* Au2NbVS4 (P-6m2), (0001) surface, ending in S over V and, on the other side, ending in Au over S and Nb: r2SCAN meta-GGA mean surface energy γ 0.86 J/m^2, half the trace of the mean surface stress tensor (tensile positive) 0.9 N/m
* cubic IrSn2 (Fm-3m, cubic): r2SCAN meta-GGA square root of the mean-square Fermi velocity 0.85 ×10⁶ m/s, ħω_ln 11 meV, α²F(ω)/ω-weighted RMS phonon energy 14 meV, Eliashberg function moment 2∫ω α²F(ω) dω 92 meV², energy below which phonons contribute 50% of the EPC constant λ 13 meV, energy of the highest-frequency phonon mode 22 meV
* tetragonal BaCa3Ti4O12 (I4mm, tetragonal): r2SCANh, of the electrons alone, at long wavelengths birefringence δ 0.109, refractive index (RI) 2.138
* trigonal W2SSe2Te (P3m1, trigonal), +0.8% equibiaxial strain in (0001): rev-vdW-DF2 mean atomic volume 21.4 Å^3/atom
* PtRuNi2Si2 (P4mm): DFT (PBEsol) mean atomic volume 12.2 Å^3/atom
* monoclinic Cu3Al2(SeO3)6 (P21/c, monoclinic): r2SCAN+U EFG Vzz (Al) 1.05 ×10²¹ V/m², electric field gradient asymmetry η at the aluminum nucleus 0.09, magnitude of the Al quadrupole coupling constant 3.73 MHz, highest zero-field quadrupole resonance frequency of the Al nuclei 1.12 MHz
* monoclinic Hg2Zn2TeS3 (Cm, monoclinic): DFT (PBEsol) lowest q = 0 optical phonon frequency ν_opt (minus sign if imaginary) 20.67 1/cm
* tetragonal ThCoSiC (P4/nmm, tetragonal): r2SCAN meta-GGA reflectance trough wavelength 540 nm, reflectivity at the bottom of the spectral dip 37 %
* C13H12ClN3O4 (C2/c): r2SCAN+rVV10 N 2p orbital occupancy per atom 3.8, centre of gravity of the occupied N 2p states with respect to the top of the valence band -6.17 eV, Cl 3p orbital occupancy per atom 1.4, centre of gravity of the occupied Cl 3p states with respect to the top of the valence band -9.03 eV
* Mg2Ni2RuZn5 (P4/mbm): r2SCAN meta-GGA Ni 3d contribution to N(EF) in states per eV per Ni atom 0.36, Ru 4d contribution to N(EF) in states per eV per Ru atom 0.50, Zn 3d contribution to N(EF) in states per eV per Zn atom 0.006
* monoclinic arsenic trioxide (As2O3) (P21, monoclinic): r2SCAN+rVV10 distance to the convex hull 8 meV per atom, cohesive energy per atom 4.23 eV/atom, ρ 4.14 g/cm^3; vs experiment: As2O3 (phase not stated): density = 3860 kg/m³, or 3.86 g/cm³ (293 K); As2O3 (arsenolite, Fd-3m): cohesive energy = 4.1007 eV per atom (0 K)
* orthorhombic SnSc2Te4 (F222, orthorhombic): SevenNet-l3i5 (machine-learned potential) mean atomic volume 31.8 Å^3/atom
* Cr(100) grown on ZnGa2O4(100): r2SCAN+rVV10 shortest nearest-neighbour distance across the interface 1.94 angstrom, interfacial dipole shift -1.53 eV
* trigonal Mg3La3PdAu2 (P31m, trigonal), neutral point defect V_Au, relative to the pure elements, supercell of 54 atoms: r2SCAN meta-GGA formation enthalpy 2.32 eV
* monoclinic La2ScTiO6 (P21/c, monoclinic), (010) face, 11.3 Å thick: WC (remark: doubtful: it includes the strain energy of another functional's geometry) surface energy σ 1.24 J/m^2
* triclinic C20H16N6O8S2 (P-1, triclinic): r2SCAN+rVV10 C 2p orbital occupancy per atom 2.6, centre of gravity of the occupied C 2p states with respect to the top of the valence band -5.75 eV, H 1s orbital occupancy per atom 0.6, centre of gravity of the occupied H 1s states with respect to the top of the valence band -7.36 eV, O 2p orbital occupancy per atom 4.5, centre of gravity of the occupied O 2p states with respect to the top of the valence band -3.92 eV
* tetragonal La2Cd2SbPO2 (P4mm, tetragonal): r2SCAN meta-GGA Sb 5s orbital occupancy per atom 1.7, centre of gravity of the occupied Sb 5s states with respect to the top of the valence band -9.17 eV, Sb 5p orbital occupancy per atom 4.3, centre of gravity of the occupied Sb 5p states with respect to the top of the valence band -2.24 eV, P 3p orbital occupancy per atom 4.4, centre of gravity of the occupied P 3p states with respect to the top of the valence band -2.66 eV
* orthorhombic YAgSeS (Cmm2, orthorhombic): r2SCAN meta-GGA conduction-band effective mass along c 0.27 m_e, electron effective mass along b 0.41 m_e, electron effective mass me* along the a direction 0.95 m_e
* zircon dysprosium vanadate: r2SCAN meta-GGA Dy phonon band center 135 1/cm, V phonon band center 434 1/cm, O phonon band center 436 1/cm
* orthorhombic CuMg14AlO16 (Pmmm, orthorhombic), holes in the valence band: r2SCAN + SOC (remark: The undoped crystal's own electrons and holes change the coefficient by 10 μV/K or more up to 10¹⁸ per cm³ at 900 K, and the second set's often at heavier doping and lower temperature too. Those values hang on the gap, and on giving electrons and holes the same relaxation time. r2SCAN usually makes a gap too narrow. HSE06 gives these bands a gap of 2.64 eV) peak relaxation-time-normalized power factor at 300 K 8.2 ×10¹⁰ W/(m K² s), peak relaxation-time-normalized power factor at 600 K 12 ×10¹⁰ W/(m K² s), peak relaxation-time-normalized power factor at 900 K 14 ×10¹⁰ W/(m K² s)
* MnFeSn4 (P4/nbm): r2SCAN with spin-orbit coupling in second variation orbital contribution μL to the moment of the most magnetic atom in r²SCAN 0.010 Bohr magnetons
* tetragonal CsKS (P4/nmm, tetragonal): HSE06 hybrid DFT calculated energy gap 3.27 eV
* orthorhombic V6MnAl (Amm2, orthorhombic): r2SCAN meta-GGA EFG Vzz (Mn) -1.78 ×10²¹ V/m², electric field gradient asymmetry η at the manganese nucleus 0.38, magnitude of the Mn quadrupole coupling constant 14.2 MHz, highest zero-field quadrupole resonance frequency of the Mn nuclei 4.14 MHz, EFG Vzz (Al) 0.45 ×10²¹ V/m², electric field gradient asymmetry η at the aluminum nucleus 0.04
* monoclinic La2Au (C2/m, monoclinic): r2SCAN meta-GGA imaginary dielectric function ε2 (interband only) at 0.5 eV 96, imaginary dielectric function ε2 (interband only) at 0.75 eV 67, imaginary dielectric function ε2 (interband only) at 1 eV 46, imaginary dielectric function ε2 (interband only) at 1.25 eV 38, imaginary dielectric function ε2 (interband only) at 1.5 eV 33, imaginary dielectric function ε2 (interband only) at 2 eV 19